DFT results

When In3C2 [R-3m] is calculated with HSE, the density of states N(E) averaged over approximately EF ± 0.2 eV is 0.399 states/eV per atom.

When InGaP2 [P3m1] (+1.5% biaxial strain in the (0001) plane) is calculated with r2SCAN-L, the calculated bandgap is 0.60 eV. Measurements on unstrained InGaP2 (phase not stated) find a band gap of 1.86 eV (lattice-matched to GaAs; varies with ordering).